First-principles data

Task: estimate the r2SCAN result for Mg₂Pt₃Si₂ (R3m).
Answer: volume-specific absorption cross-section σ_abs/V of a small sphere in H₂O (400–700 nm) 23 μm²/μm³ and volume-specific absorption cross-section σ_abs/V of a small sphere in H₂O (700–1350 nm) 6.3 μm²/μm³

Task: estimate the r2SCAN result for Y₂Au₆In (C2/m).
Answer: volume-specific absorption cross-section σ_abs/V of a small sphere in H₂O (400–700 nm) 20 μm²/μm³ and volume-specific absorption cross-section σ_abs/V of a small sphere in H₂O (700–1350 nm) 4.8 μm²/μm³

Task: estimate the r2SCAN result for NiSnAs (P2₁/c).
Answer: volume-specific absorption cross-section σ_abs/V of a small sphere in H₂O (400–700 nm) 8.9 μm²/μm³ and volume-specific absorption cross-section σ_abs/V of a small sphere in H₂O (700–1350 nm) 3.0 μm²/μm³

Task: estimate the r2SCAN result for NiGaAl₄ (I4₁/amd).
Answer: volume-specific absorption cross-section σ_abs/V of a small sphere in H₂O (400–700 nm) 5.8 μm²/μm³ and volume-specific absorption cross-section σ_abs/V of a small sphere in H₂O (700–1350 nm) 8.7 μm²/μm³

Q: What does r2SCAN give for MgZr₂Rh₅B₂ (P4/mbm)?
A: The volume-specific absorption cross-section σ_abs/V of a small sphere in H₂O (400–700 nm) is 13 μm²/μm³ and the volume-specific absorption cross-section σ_abs/V of a small sphere in H₂O (700–1350 nm) is 4.2 μm²/μm³.

Q: What does r2SCAN give for AuIn₃Sn₂S₈ (R3m)?
A: The volume-specific absorption cross-section σ_abs/V of a small sphere in H₂O (400–700 nm) is 7.1 μm²/μm³ and the volume-specific absorption cross-section σ_abs/V of a small sphere in H₂O (700–1350 nm) is 3.7 μm²/μm³.

Q: What does r2SCAN give for LaRhPdSnSb (P4/nmm)?
A: The volume-specific absorption cross-section σ_abs/V of a small sphere in H₂O (400–700 nm) is 21 μm²/μm³ and the volume-specific absorption cross-section σ_abs/V of a small sphere in H₂O (700–1350 nm) is 8.7 μm²/μm³.

Task: estimate the r²SCAN+rVV10 result for La₆YTe₈ (Fm-3m).
Answer: volume-specific absorption cross-section σ_abs/V of a small sphere in H₂O (400–700 nm) 9.4 μm²/μm³ and volume-specific absorption cross-section σ_abs/V of a small sphere in H₂O (700–1350 nm) 23 μm²/μm³

Q: What does r²SCAN+rVV10 give for Ba₂Ag₃InBi₄ (P-4m2)?
A: The volume-specific absorption cross-section σ_abs/V of a small sphere in H₂O (400–700 nm) is 16 μm²/μm³ and the volume-specific absorption cross-section σ_abs/V of a small sphere in H₂O (700–1350 nm) is 6.6 μm²/μm³.

Task: estimate the r2SCAN result for Fe₃Ru (P4/mmm).
Answer: volume-specific absorption cross-section σ_abs/V of a small sphere in H₂O (400–700 nm) 11 μm²/μm³ and volume-specific absorption cross-section σ_abs/V of a small sphere in H₂O (700–1350 nm) 4.1 μm²/μm³

Task: estimate the r²SCAN+rVV10 result for La3AuN (P4/mbm).
Answer: volume-specific absorption cross-section σ_abs/V of a small sphere in H₂O (400–700 nm) 29 μm²/μm³ and volume-specific absorption cross-section σ_abs/V of a small sphere in H₂O (700–1350 nm) 7.0 μm²/μm³

Task: estimate the r2SCAN result for HfTaSi₂As₂ (P4mm).
Answer: volume-specific absorption cross-section σ_abs/V of a small sphere in H₂O (400–700 nm) 7.4 μm²/μm³ and volume-specific absorption cross-section σ_abs/V of a small sphere in H₂O (700–1350 nm) 5.7 μm²/μm³